Crystal & Space group & Functional & Colour parameter L* & CIELAB a* & CIE b* & CIELAB chroma C* \\
\hline
Sc2MgPt2 & Immm & r2SCAN & 73 & 6 & 6 & 8 \\
Ca4MgNb3N8 & R-3m & r2SCAN & 60 & 0.00 & -8 & 8 \\
Ca-Ir-Al compound CaIrAl6 & No. 123 & r2SCAN & 75 & -3 & -2 & 4 \\
Ca-Pt-Sn compound Ca2PtSn & No. 11 & r2SCAN & 73 & 5 & 15 & 16 \\
Mg-Cu-Ga compound Mg5Cu2Ga5 & No. 12 & r2SCAN & 88 & 0.00 & -2 & 2 \\
Pd7SnP2Te2 & No. 139 & r2SCAN & 86 & 0.00 & 4 & 4 \\
Mg-In compound Mg2In5 & No. 139 & r2SCAN & 90 & 0.00 & -2 & 2 \\
Fe-Ni compound FeNi3 & No. 65 & r2SCAN & 84 & 2 & 3 & 3 \\
Pd2Au6Sn & P42/mnm & r2SCAN & 80 & 4 & 7 & 9 \\
LaAuZn2Al & Imm2 & r2SCAN & 79 & -2 & 3 & 4 \\
yttrium iridium selenide Y7Ir2Se2 & No. 44 & r2SCAN & 69 & 4 & 6 & 7 \\
SrIn2Sn2 & I4/mmm & r2SCAN & 81 & 1 & -5 & 6 \\
magnesium gallium oxide MgGa5O8 & No. 216 & r2SCAN & 30 & 34 & 12 & 36 \\
Mg-Ag-In compound Mg6Ag5In & No. 71 & r2SCAN & 93 & -1 & -1 & 2 \\
Zr-Ta-Al compound Zr2TaAl & No. 47 & r2SCAN & 80 & 1 & 0.00 & 1 \\
Ca-Rh-Pd compound CaRhPd & No. 74 & r2SCAN & 83 & 3 & 4 & 5 \\